Simulation summary

## ZrCoBi (F-43m)
r2SCAN+rVV10 results
volume of the unit cell (Z = 4): 234.0 Å³

## HfZr2Hg3 (I4/mmm)
r²SCAN results
unit-cell volume (Z = 4): 509.8 Å³

## ZrZn11Al (C2/m)
r²SCAN results
unit cell volume (Z = 2): 383.0 Å³

## Sr2AuIn6 (P-3m1)
r²SCAN results
cell volume V (9 atoms): 242.7 Å³